{"formula": "ZnMnSiO4", "sg": "R-3", "case": "(3-1-21) surface", "xc": "r2SCAN+U", "remark": "perhaps lowered by a distortion", "surface energy [J/m2]": 1.12}
{"formula": "ZrFe5Si3(21-2) slab", "sg": "P21/m", "xc": "DFT-r2SCAN", "surface energy [J/m2]": 1.97}
{"formula": "rock-salt NaBr(210) slab", "sg": "Fm-3m", "case": "outermost layer NaBr, subsurface NaBr", "xc": "r2SCAN+rVV10", "surface energy [J/m2]": 0.34, "measured": "NaBr (Fm-3m): surface energy 0.178 J/m² ((001) face, extrapolated to 0 K, cleavage or contact angle)"}
{"formula": "AlB2-type MnB2(10-11) slab", "xc": "DFT-r2SCAN", "surface energy [J/m2]": 1.74}
{"formula": "Pt5Pd3(110) slab", "sg": "P4/mmm", "case": "3.9 Å film", "xc": "EAM (force field)", "surface energy [J/m2]": 2.19}
{"formula": "Heusler Co2FeSn(100) slab", "sg": "Fm-3m", "xc": "DFT-r2SCAN", "surface energy [J/m2]": 1.67}
{"formula": "CdSc2O4(131) slab", "sg": "Cmcm", "xc": "DFT-r2SCAN", "surface energy [J/m2]": 1.24}
{"formula": "gibbsite Al(OH)3(001) slab", "sg": "P21/c", "xc": "r2SCAN+rVV10", "surface energy [J/m2]": 0.40}
{"formula": "α-SnTe(12-32) slab", "xc": "r2SCAN+rVV10", "surface energy [J/m2]": 0.40}
{"formula": "Ni2Al2Ge2O9(11-22) slab", "sg": "P-3c1", "xc": "r2SCAN+U", "surface energy [J/m2]": 1.70}
{"formula": "Ag2Cu3", "sg": "P4/nmm", "case": "(001) surface, 16.4 Å film", "xc": "EAM (force field)", "surface energy [J/m2]": 0.93}
{"formula": "La2MnIr3(01-12) slab", "sg": "R-3m", "case": "outermost layer half a plane of MnIr, subsurface La", "xc": "DFT-r2SCAN", "surface energy [J/m2]": 1.38}
{"formula": "GdB2(21-31) slab", "sg": "P6/mmm", "xc": "DFT-r2SCAN", "surface energy [J/m2]": 1.76}
{"formula": "Fe5Sn7(211) slab", "sg": "I4mm", "xc": "DFT-r2SCAN", "surface energy [J/m2]": 0.83}
{"formula": "ZrPt2Cu(100) slab", "sg": "P4/mmm", "xc": "DFT-r2SCAN", "surface energy [J/m2]": 1.57}
{"formula": "AlAs(201) slab", "sg": "P42/mnm", "xc": "r2SCAN+rVV10", "surface energy [J/m2]": 0.86}
{"formula": "Ta3Ni4Sn4", "sg": "I-42m", "case": "(001) surface, no spin", "xc": "DFT-r2SCAN", "surface energy [J/m2]": 1.81}
{"formula": "TiSb2(312) slab", "sg": "I4/mcm", "xc": "DFT-r2SCAN", "surface energy [J/m2]": 0.91}
{"formula": "CsK2LiGe2Si2", "sg": "Cmcm", "case": "(100) surface", "xc": "DFT-r2SCAN", "surface energy [J/m2]": 0.23}
{"formula": "BaCdInBi2(0001) slab", "sg": "R-3m", "xc": "DFT-r2SCAN", "surface energy [J/m2]": 0.37}
{"formula": "Sr2W2N5(100) slab", "sg": "C2/m", "case": "outermost layer N, subsurface W", "xc": "DFT-r2SCAN", "surface energy [J/m2]": 1.00}
{"formula": "orthorhombic FeGaO3", "sg": "Pna21", "case": "(112) surface", "xc": "r2SCAN+U", "surface energy [J/m2]": 1.40}
{"formula": "Na11AgBiNb3O16(20-1) slab", "sg": "Cm", "xc": "DFT-r2SCAN", "surface energy [J/m2]": 0.53}
{"formula": "Hg2Zn2TeS3(100) slab", "sg": "C2", "xc": "r2SCAN+rVV10", "surface energy [J/m2]": 0.46}